Formula & Symmetry & System & Theory & Remark & Result & experiment \\
\hline
Dy1 O2 Rb1 & R$\bar{3}$m & $\mathrm{Dy_{Rb}}$ & r²SCAN with HSE06 band edges & further charges may be stable; 4f levels left out & (2+/+) level relative to the valence band maximum 4.33 eV; (2+/+) level's depth below the conduction band minimum 0.75 eV & - \\
Ge1 In1 Te2 & R$\bar{3}$m & - & r²SCAN+rVV10 & - & ΔE$_{f}$ -0.19 eV/atom & - \\
LiRaBiSe3 & P21/m & - & r²SCAN+rVV10 & - & energy above the convex hull 0.0 meV/atom; cohesive energy 3.63 eV/atom; ρ 6.39 g cm⁻³; heat of formation with spin-orbit effects included -1.256 eV/atom & - \\
alpha-YSF & P4/nmm & at 300 K & r2SCAN & - & a-axis phonon thermal conductivity κ$_{ph}$ 5.9 W m-1 K-1; lattice thermal conductivity along the b axis 5.9 W m-1 K-1; κ$_{L}$,c 4.5 W m-1 K-1 & - \\
Ge1 Se3 Sn2 & P3m1 & - & r²SCAN+rVV10 & - & electron effective mass in the ab plane 0.17 m_0; effective electron mass in the c direction 0.15 m_0 & - \\
Ba1 F7 Sr2 & C2/m & - & r2SCAN & - & separation of the valence-band edges of the two spin channels 0.15 eV & - \\
Al2 Ca1 S4 & Cccm & T/K = 600 & r2SCAN & - & phonon thermal conductivity 1.7 W m-1 K-1; lattice thermal conductivity without isotope scattering 1.7 W m-1 K-1; κ$_{ph}$ with boundary scattering for 100 nm grains 1.5 W m-1 K-1; lattice thermal diffusivity α$_{L}$ 0.96 mm²/s; constant-volume heat capacity 1.81 MJ/(m³ K); heat-capacity-weighted relative anharmonic linewidth (% of phonon frequency) 4.1 & - \\
chalcopyrite CdSnP2 & I-42d & +5.4% shear strain between [110] and [001] & LDA & doubtful: the gap is so narrow that the bands may be crossed or inverted & calculated bandgap energy 0.08 eV & unstrained CdSnP2 (I-42d): band gap = 1.2 eV \\
As1 Ba1 Mn2 Sb1 & I4mm & - & PBEsol & not the ground state & cell parameter a 3.912 Å; length of lattice vector c 13.96 Å; ρ 6.902 g cm⁻³; mean nearest-neighbour (NN) spacing 2.606 Å & - \\
Co7 Ge6 Zr4 & Im$\bar{3}$m & - & r2SCAN & - & imaginary part of the interband dielectric function at 0.5 eV 26; imaginary part of the interband dielectric function at 0.75 eV 28; imaginary part of the interband dielectric function at 1 eV 31; imaginary part of the interband dielectric function at 1.25 eV 29; imaginary part of the interband dielectric function at 1.5 eV 29; imaginary part of the interband dielectric function at 2 eV 26 & - \\
Ni1 Pt3 Sc2 Si4 & P$\bar{4}$m2 & - & r2SCAN & - & logarithmic volume derivative of the magnetic moment 2.64; bulk modulus 163 GPa & - \\
Ni2 P4 Zr9 & P4/mbm & - & r2SCAN & - & ħω_p (intraband, unscreened) 2.17 eV; minimum unscreened plasma energy over polarizations 1.82 eV; lowest plasmon excitation energy 18.32 eV; solar absorptance at zero transmittance 46 %; VLT (10 nm film) 27 %; hyperbolic spectral bandwidth Δ(ħω) 0.00 eV & - \\
Hf2 Se4 Ta1 Te2 & C2/m & shear strain of +0.75% between the [010] and [001] directions & MS0 & - & density of states within about 0.2 eV of the Fermi energy 0.363 states/eV per atom & - \\
Au5 Ba2 Pt5 & Pmmm & - & r2SCAN & - & bulk modulus B 130 GPa & - \\
Ca1 In2 Pd3 & P6$_{3}$/mmc & - & r2SCAN & - & average on-site force constant of Ca 72 N/m; average on-site force constant of Pd 83 N/m; average on-site force constant of In 115 N/m & - \\
Si6 Ti2 V1 & C222 & - & r2SCAN & - & ω$_{p}$ 4.2 eV; r.m.s. band velocity at the Fermi level 0.54 ×10⁶ m/s; sum of the spin-up and spin-down DOS at the Fermi energy 0.31 per eV per atom; electron-phonon coupling strength 0.25; transport electron-phonon coupling constant 0.24; phonon energy at 50% of the integrated transport EPC strength λ$_{tr}$ 33 meV & - \\
Ba1 Co8 P4 & I4/m & - & r2SCAN & - & ΔE$_{f}$ -0.46 eV/atom & - \\
C$_{12}$H$_{9}$N$_{5}$PtS$_{2}$ & P$\bar{1}$ & - & r²SCAN+rVV10 & - & first-neighbor distance r(N–H) 1.03 Å; first-neighbor distance r(C–H) 1.08 Å; first-neighbor distance r(C–N) 1.17 Å; first-neighbor distance r(C–S) 1.66 Å; first-neighbor distance r(Pt–N) 2.05 Å & - \\
MgCrVO4 & Imma & - & r²SCAN+U & - & EFG V$_{zz}$ (Mg) -0.179 ×10²¹ V/m²; magnesium electric field gradient (EFG) asymmetry parameter 0.20; Mg quadrupolar coupling constant C$_{Q}$ (absolute value) 0.860 MHz; highest nuclear quadrupole resonance frequency of magnesium 0.256 MHz; EFG V$_{zz}$ (Cr) -1.14 ×10²¹ V/m²; chromium electric field gradient (EFG) asymmetry parameter 0.68 & - \\
ScNi4Ag & F-43m & - & the RPA on formation and cohesion (on r²SCAN's orbitals) & - & cohesive energy E$_{coh}$ from ACFDT-RPA 4.25 eV/atom; ACFDT-RPA formation energy -0.303 eV/atom & - \\
Fe1 Mn3 Ta4(011) surface & Pmmm & TaMn-terminated, with TaMn and TaFe beneath and, on the other side, TaMn-terminated, with TaFe beneath & r2SCAN & - & average surface energy 2.87 J/m^2; isotropic part of the mean tensile surface stress 2.8 N/m & - \\
Pb1 S4 Yb2 & Pnma & - & r²SCAN+rVV10 & - & density of states at the Fermi level 1.27 per eV per atom & - \\
Ag5 Li3 & P4/mmm & -0.5% equibiaxial strain in (110) & PBEsol & - & density of states within about 0.2 eV of the Fermi energy 0.337 states/eV per atom; E$_{strained}$ − E$_{unstrained}$ 0.238 meV/atom; average in-plane stress (tensile positive) -0.298 GPa & - \\
Ni3Ti-type TiPt$_{3}$ & - & - & r²SCAN+SOC & The undoped crystal's own electrons and holes change the coefficient by 10 μV/K or more up to 10²¹ per cm³ at 300 K, up to 10²¹ at 600 K and up to 10²¹ at 900 K, and the second set's often at heavier doping and lower temperature too. Those values, of which some even have their sign reversed, hang on the overlap, and on giving electrons and holes the same relaxation time. HSE06 gives these bands no gap & undoped electrical conductivity over relaxation time along the a axis at 300 K 22 ×10¹⁸ per Ω m s; undoped electrical conductivity over relaxation time along the a axis at 600 K 34 ×10¹⁸ per Ω m s; undoped electrical conductivity over relaxation time along the a axis at 900 K 48 ×10¹⁸ per Ω m s; c-axis electrical conductivity per relaxation time σ/τ of the undoped material at 300 K 46 ×10¹⁸ per Ω m s; c-axis electrical conductivity per relaxation time σ/τ of the undoped material at 600 K 53 ×10¹⁸ per Ω m s; c-axis electrical conductivity per relaxation time σ/τ of the undoped material at 900 K 64 ×10¹⁸ per Ω m s & - \\
PbGe3S4 & Pm & - & r²SCAN+rVV10 & - & energy above the convex hull 55 meV/atom; cohesive energy 3.81 eV/atom; ρ 5.20 g cm⁻³; heat of formation with spin-orbit effects included -0.332 eV/atom & - \\
In1 S2 Sc1 & P6$_{3}$/mmc & - & r2SCAN & - & electron Fröhlich coupling constant 1.34; binding energy of the electron polaron 35 meV; effective mass of the electron polaron 0.53 m_0; hole Fröhlich coupling constant 1.24; h⁺ polaron binding energy 32 meV; polaron-renormalised hole mass 0.40 m_0 & - \\
K2 Lu1 Na1 P2 & Ibam & - & r²SCAN+rVV10 & - & electron effective mass along b 0.92 m_0; effective electron mass in the c direction 0.92 m_0; a-axis electron effective mass 1.2 m_0 & - \\
Bi2 Sc6 Zn1 & P$\bar{6}$2m & - & r2SCAN & - & imaginary part of the interband dielectric function at 3 eV 11; imaginary part of the interband dielectric function at 5 eV 7.7 & - \\
O4 Ru1 Sb1 & I4$_{1}$md & T/K = 300 & r2SCAN & - & cubic force at classical thermal amplitudes (% of harmonic) 13; four-phonon share of heat-carrying phonon scattering in per cent 3; coherence contribution to lattice thermal conductivity in percent 2 & - \\
Lu2 Rh1 Zr1 & P4/mmm & in the unit cell of Hf$_{2}$ZrRh & HSE06 & - & lowest Γ-point phonon frequency excluding acoustic modes (imaginary reported as negative) 81.53 1/cm & - \\
Ag2 Ba1 In1 Mg1 & I$\bar{4}$m2 & - & r2SCAN & - & density of states at the Fermi level 0.54 per eV per atom & - \\
Al3 Mg1 Sc5 & P6$_{3}$/mcm & - & r2SCAN & metallic, and in good metals electrons carry most of the heat & Pugh ratio (K/G) 1.34; longitudinal sound velocity v$_{L}$ 6.98 km/s; shear-wave speed c$_{s}$ 4.27 km/s; average elastic wave velocity v$_{m}$ 4.71 km/s; T$_{D}$ 509 K; theoretical minimum κ$_{L}$ 1.1 W m-1 K-1 & - \\